First-principles data

| crystal | space group | measured | functional | result |
|---|---|---|---|---|
| AgAl₃ intermetallic | P6̄m2, hexagonal | - | r2SCAN meta-GGA | calculated band gap 0.00 eV |
| UTeO₆ | P2₁/c, monoclinic | - | HSE06+D3 | formation energy -1.99 eV/atom |
| MnV₂O₃(OH)₃ | P1, triclinic | - | r²SCAN+U+rVV10 | density 3.76 g/cm³; energy above competing phases 48 meV/atom |
| zinc-blende CdTe | F-43m | band gap 1.44 eV (β, 300 K) | HSE06@PBE | calculated smallest direct gap 1.443 eV |